Simulation summary

We ran r2SCAN with HSE06 band edges on Zr on Ba's site in BaZr4(PO4)6 (space group R-3) (remark: further charges may be stable) and found that its ZPL energy for hole capture by the +1 charge state is 3.64 eV, its dFC (hole capture, initial charge state +1) is 1.33 eV, its mean energy of the phonons coupled to hole capture by a centre of charge +1 is 70 meV, its lower limit on the Huang–Rhys factor for hole capture by a center of charge +1 is 19.0, its classical hole capture barrier from the configuration coordinate diagram (initial charge +1) is 1.00 eV and its luminescence peak if a centre of charge +1 captures a hole radiatively is 2.31 eV.
We ran r2SCAN with HSE06 band edges on N at the O position (N_O) in AgInW₂O₈ (silver indium tungsten oxide) (space group P2/c, #13) (Wyckoff site 4g, x = 0.38, y = 0.12, z = 0.9) and found that its zero-phonon line for electron capture in charge state 0 is 2.69 eV, its lattice relaxation energy for electron capture by the 0 charge state is 0.51 eV, its average phonon energy ⟨ħω⟩ for electron trapping at a defect of charge 0 is 69 meV, its lower-bound Huang-Rhys factor for capture of an electron by the defect with charge 0 is 7.3, its classical energy barrier to non-radiative electron capture by the defect in charge state 0 is 2.34 eV and its luminescence band maximum for radiative capture of an electron by the defect with charge 0 is 2.18 eV.
When Bi at the Pb position (Bi_Pb) in PbB₄O₇ (lead tetraborate) (space group Pmn2₁, #31) is calculated with r2SCAN with HSE06 band edges (remark: further charges may be stable), the ZPL energy for hole capture by the 0 charge state is 4.28 eV, the dFC (hole capture, initial charge state 0) is 1.08 eV, the mean energy of the phonons coupled to hole capture by a centre of charge 0 is 78 meV, the lower limit on the Huang–Rhys factor for hole capture by a center of charge 0 is 13.8, the classical hole capture barrier from the configuration coordinate diagram (initial charge 0) is 2.36 eV and the luminescence peak if a centre of charge 0 captures a hole radiatively is 3.20 eV.
We ran r2SCAN with HSE06 band edges on a vacant Cu site (Va_Cu) in CuInSiS₄ (space group I4̄, #82) (remark: further charges may be stable) and found that its zero-phonon line for electron capture in charge state 0 is 2.29 eV, its lattice relaxation energy for electron capture by the 0 charge state is 0.21 eV, its average phonon energy ⟨ħω⟩ for electron trapping at a defect of charge 0 is 37 meV, its lower-bound Huang-Rhys factor for capture of an electron by the defect with charge 0 is 5.8, its classical energy barrier to non-radiative electron capture by the defect in charge state 0 is 5.11 eV and its luminescence band maximum for radiative capture of an electron by the defect with charge 0 is 2.07 eV.
We ran r2SCAN with HSE06 band edges on a vacant Ba site (Va_Ba) in BaAl₂O(BO₃)₂ (space group R32, #155) (remark: further charges may be stable) and found that its zero-phonon line for electron capture in charge state -1 is 3.95 eV, its lattice relaxation energy for electron capture by the -1 charge state is 1.21 eV, its average phonon energy ⟨ħω⟩ for electron trapping at a defect of charge -1 is 99 meV, its classical energy barrier to non-radiative electron capture by the defect in charge state -1 is 1.55 eV, its luminescence band maximum for radiative capture of an electron by the defect with charge -1 is 2.74 eV and its emission FWHM at 300 K for electron capture in charge state -1 is 0.83 eV.
We ran r2SCAN+rVV10 with HSE06 band edges on Fe at the Cd position (Fe_Cd) in Cd₄Se₃S (space group Pmn2₁, #31) (2a (0, 0.83, 0.48)) and found that its ZPL energy for hole capture by the 0 charge state is 0.91 eV, its dFC (hole capture, initial charge state 0) is 0.22 eV, its mean energy of the phonons coupled to hole capture by a centre of charge 0 is 26 meV, its lower limit on the Huang–Rhys factor for hole capture by a center of charge 0 is 8.3, its classical hole capture barrier from the configuration coordinate diagram (initial charge 0) is 0.55 eV and its luminescence peak if a centre of charge 0 captures a hole radiatively is 0.69 eV.
When I on Se's site in Ba2B4Se13 (space group P21/c) (site 4e at 0.46 0.23 0.94) is calculated with r2SCAN with HSE06 band edges, the zero-phonon line for electron capture in charge state 0 is 1.28 eV, the lattice relaxation energy for electron capture by the 0 charge state is 0.69 eV, the average phonon energy ⟨ħω⟩ for electron trapping at a defect of charge 0 is 23 meV, the lower-bound Huang-Rhys factor for capture of an electron by the defect with charge 0 is 29.7, the classical energy barrier to non-radiative electron capture by the defect in charge state 0 is 0.13 eV and the luminescence band maximum for radiative capture of an electron by the defect with charge 0 is 0.59 eV.
When Sb at the Ge position (Sb_Ge) in GeSi₂O₆ (space group C2/c, #15) is calculated with r2SCAN with HSE06 band edges, the ZPL energy for hole capture by the 0 charge state is 3.34 eV, the dFC (hole capture, initial charge state 0) is 1.58 eV, the mean energy of the phonons coupled to hole capture by a centre of charge 0 is 72 meV, the lower limit on the Huang–Rhys factor for hole capture by a center of charge 0 is 21.8, the classical hole capture barrier from the configuration coordinate diagram (initial charge 0) is 0.49 eV and the luminescence peak if a centre of charge 0 captures a hole radiatively is 1.76 eV.
We ran r2SCAN with HSE06 band edges on H in an interstitial position (Hᵢ) in KTaP₂O₆(P₂O₇) (space group P2₁2₁2₁, #19) and found that its ZPL energy for hole capture by the 0 charge state is 3.95 eV, its dFC (hole capture, initial charge state 0) is 1.05 eV, its mean energy of the phonons coupled to hole capture by a centre of charge 0 is 110 meV, its lower limit on the Huang–Rhys factor for hole capture by a center of charge 0 is 9.6, its classical hole capture barrier from the configuration coordinate diagram (initial charge 0) is 1.99 eV and its luminescence peak if a centre of charge 0 captures a hole radiatively is 2.89 eV.
We ran HSE06 hybrid DFT on B at the Mg position (B_Mg) in MgO (magnesium monoxide) (space group Fm3̄m, #225) and found that its ZPL energy for hole capture by the 0 charge state is 5.66 eV, its dFC (hole capture, initial charge state 0) is 1.97 eV, its luminescence peak if a centre of charge 0 captures a hole radiatively is 3.69 eV and its emission linewidth at 300 K for hole capture by the 0 charge state is 1.00 eV.
We ran r2SCAN with HSE06 band edges on a Cs-on-Na antisite (Cs_Na) in CsNaTiO₃ (space group Cmcm, #63) and found that its zero-phonon line for electron capture in charge state +1 is 4.33 eV, its lattice relaxation energy for electron capture by the +1 charge state is 1.50 eV, its average phonon energy ⟨ħω⟩ for electron trapping at a defect of charge +1 is 60 meV, its lower-bound Huang-Rhys factor for capture of an electron by the defect with charge +1 is 24.8, its classical energy barrier to non-radiative electron capture by the defect in charge state +1 is 1.33 eV and its luminescence band maximum for radiative capture of an electron by the defect with charge +1 is 2.83 eV.
When a Si-on-N antisite (Si_N) in Si₂ON₂ (disilicon dinitride oxide) (space group Cmc2₁, #36) is calculated with HSE06 hybrid DFT (remark: further charges may be stable), the zero-phonon line for electron capture in charge state 0 is 3.53 eV, the lattice relaxation energy for electron capture by the 0 charge state is 1.00 eV, the average phonon energy ⟨ħω⟩ for electron trapping at a defect of charge 0 is 74 meV, the lower-bound Huang-Rhys factor for capture of an electron by the defect with charge 0 is 13.5, the classical energy barrier to non-radiative electron capture by the defect in charge state 0 is 1.61 eV and the luminescence band maximum for radiative capture of an electron by the defect with charge 0 is 2.53 eV.
We ran r2SCAN with HSE06 band edges on Li at the Ca position (Li_Ca) in CaAl₄O₇ (monocalcium dialuminate) (space group C2/c, #15) and found that its zero-phonon line for electron capture in charge state 0 is 4.90 eV, its lattice relaxation energy for electron capture by the 0 charge state is 1.30 eV, its average phonon energy ⟨ħω⟩ for electron trapping at a defect of charge 0 is 72 meV, its lower-bound Huang-Rhys factor for capture of an electron by the defect with charge 0 is 18.0, its classical energy barrier to non-radiative electron capture by the defect in charge state 0 is 2.49 eV and its luminescence band maximum for radiative capture of an electron by the defect with charge 0 is 3.60 eV.
When the O self-interstitial (Oᵢ) in Sr₃B₆O₁₁F₂ (space group P2₁, #4) is calculated with r2SCAN with HSE06 band edges, the zero-phonon line for electron capture in charge state -1 is 4.45 eV, the lattice relaxation energy for electron capture by the -1 charge state is 1.89 eV, the average phonon energy ⟨ħω⟩ for electron trapping at a defect of charge -1 is 81 meV, the lower-bound Huang-Rhys factor for capture of an electron by the defect with charge -1 is 23.4 and the luminescence band maximum for radiative capture of an electron by the defect with charge -1 is 2.56 eV.
When F at the O position (F_O) in BaSi₄O₉ (space group P321, #150) (Wyckoff site 6g, x = 0.26, y = 0.74, z = 0.68) is calculated with r2SCAN with HSE06 band edges, the ZPL energy for hole capture by the -1 charge state is 4.75 eV, the dFC (hole capture, initial charge state -1) is 1.35 eV, the mean energy of the phonons coupled to hole capture by a centre of charge -1 is 79 meV, the lower limit on the Huang–Rhys factor for hole capture by a center of charge -1 is 17.1, the classical hole capture barrier from the configuration coordinate diagram (initial charge -1) is 2.13 eV and the luminescence peak if a centre of charge -1 captures a hole radiatively is 3.39 eV.
When a vacant O site (Va_O) in sphene (calcium titanosilicate) (space group C2/c, #15) (4e Wyckoff site, (x, y, z) = (0, 0.07, 0.25)) is calculated with r2SCAN with HSE06 band edges (remark: further charges may be stable), the ZPL energy for hole capture by the +1 charge state is 3.82 eV, the dFC (hole capture, initial charge state +1) is 1.01 eV, the mean energy of the phonons coupled to hole capture by a centre of charge +1 is 94 meV, the lower limit on the Huang–Rhys factor for hole capture by a center of charge +1 is 10.8, the classical hole capture barrier from the configuration coordinate diagram (initial charge +1) is 1.94 eV and the luminescence peak if a centre of charge +1 captures a hole radiatively is 2.81 eV.
When a vacant O site (Va_O) in CH₁₀AlFN₂O₆P₂ (space group Cmcm, #63) (16h position, fractional coordinates 0.08, 0.16, 0.57) is calculated with r2SCAN+rVV10 with HSE06 band edges (remark: further charges may be stable), the zero-phonon line for electron capture in charge state +1 is 4.58 eV, the lattice relaxation energy for electron capture by the +1 charge state is 1.73 eV, the average phonon energy ⟨ħω⟩ for electron trapping at a defect of charge +1 is 92 meV, the classical energy barrier to non-radiative electron capture by the defect in charge state +1 is 1.17 eV, the luminescence band maximum for radiative capture of an electron by the defect with charge +1 is 2.85 eV and the emission FWHM at 300 K for electron capture in charge state +1 is 0.97 eV.
We ran r2SCAN with HSE06 band edges on interstitial Na in ZrO2 (space group P42/nmc) (remark: further charges may be stable) and found that its ZPL energy for hole capture by the 0 charge state is 5.24 eV, its mean energy of the phonons coupled to hole capture by a centre of charge 0 is 71 meV and its luminescence peak if a centre of charge 0 captures a hole radiatively is 4.57 eV.
We ran r2SCAN+rVV10 with HSE06 band edges on O vacancy in WOBr4 (space group I4) (remark: further charges may be stable) and found that its ZPL energy for hole capture by the +1 charge state is 1.23 eV, its dFC (hole capture, initial charge state +1) is 0.15 eV, its luminescence peak if a centre of charge +1 captures a hole radiatively is 1.08 eV and its emission linewidth at 300 K for hole capture by the +1 charge state is 0.21 eV.
When O at the F position (O_F) in SrMgF₄ (strontium magnesium tetrafluoride) (space group Cmc2₁, #36) (4a (0, 0.08, 0.57)) is calculated with r2SCAN with HSE06 band edges (remark: further charges may be stable), the zero-phonon line for electron capture in charge state 0 is 4.72 eV, the lattice relaxation energy for electron capture by the 0 charge state is 2.05 eV, the average phonon energy ⟨ħω⟩ for electron trapping at a defect of charge 0 is 44 meV, the lower-bound Huang-Rhys factor for capture of an electron by the defect with charge 0 is 46.4, the classical energy barrier to non-radiative electron capture by the defect in charge state 0 is 0.87 eV and the luminescence band maximum for radiative capture of an electron by the defect with charge 0 is 2.68 eV.
We ran r2SCAN with HSE06 band edges on Li at the Zn position (Li_Zn) in ZnAlAsSe (space group R3m, #160) (remark: further charges may be stable) and found that its zero-phonon line for electron capture in charge state 0 is 1.90 eV, its lattice relaxation energy for electron capture by the 0 charge state is 0.50 eV, its average phonon energy ⟨ħω⟩ for electron trapping at a defect of charge 0 is 32 meV, its lower-bound Huang-Rhys factor for capture of an electron by the defect with charge 0 is 15.8, its classical energy barrier to non-radiative electron capture by the defect in charge state 0 is 0.98 eV and its luminescence band maximum for radiative capture of an electron by the defect with charge 0 is 1.40 eV.
When Zn vacancy in ZnSiAsP (space group I212121) is calculated with r2SCAN with HSE06 band edges (remark: further charges may be stable), the zero-phonon line for electron capture in charge state +2 is 1.34 eV, the lattice relaxation energy for electron capture by the +2 charge state is 0.20 eV, the average phonon energy ⟨ħω⟩ for electron trapping at a defect of charge +2 is 31 meV, the lower-bound Huang-Rhys factor for capture of an electron by the defect with charge +2 is 6.5, the classical energy barrier to non-radiative electron capture by the defect in charge state +2 is 1.61 eV and the luminescence band maximum for radiative capture of an electron by the defect with charge +2 is 1.14 eV.
When La at the Ca position (La_Ca) in KCaF₃ (potassium calcium trifluoride) (space group Pnma, #62) is calculated with r2SCAN with HSE06 band edges, the ZPL energy for hole capture by the 0 charge state is 8.10 eV, the dFC (hole capture, initial charge state 0) is 1.86 eV, the mean energy of the phonons coupled to hole capture by a centre of charge 0 is 32 meV, the lower limit on the Huang–Rhys factor for hole capture by a center of charge 0 is 57.3, the classical hole capture barrier from the configuration coordinate diagram (initial charge 0) is 5.23 eV and the luminescence peak if a centre of charge 0 captures a hole radiatively is 6.24 eV.
We ran r2SCAN with HSE06 band edges on N at the Se position (N_Se) in defect chalcopyrite HgAl₂Se₄ (remark: further charges may be stable) and found that its zero-phonon line for electron capture in charge state 0 is 1.51 eV, its lattice relaxation energy for electron capture by the 0 charge state is 0.47 eV, its average phonon energy ⟨ħω⟩ for electron trapping at a defect of charge 0 is 43 meV, its classical energy barrier to non-radiative electron capture by the defect in charge state 0 is 0.56 eV, its luminescence band maximum for radiative capture of an electron by the defect with charge 0 is 1.04 eV and its emission FWHM at 300 K for electron capture in charge state 0 is 0.41 eV.